{"formula": "MgI2(0001)/Rb2SnCl6(111) junction", "xc": "r2SCAN+rVV10 with HSE06 band edges", "valence offset (film less substrate) [eV]": 1.28, "conduction offset (film less substrate) [eV]": 1.64}
{"formula": "PbHg2GeP4", "sg": "I-4", "xc": "GGA-PBEsol", "formation energy [eV/atom]": 0.10}
{"formula": "HgCdSTe", "sg": "R3m", "case": "-1% biaxial strain in the (0001) plane", "xc": "rev-vdW-DF2", "volume [Å³/atom]": 31.0}
{"formula": "MnCa3N3", "sg": "P63/m", "xc": "r²SCAN", "Neel temperature [K]": 34, "mean field temperature [K]": 51, "Curie Weiss temperature [K]": -59, "magnon bandwidth [meV]": 14, "fastest magnon speed [km/s]": 5.5, "slowest magnon speed [km/s]": 4.6, "measured": "MnCa3N3 (phase not stated): Néel temperature = 85 K"}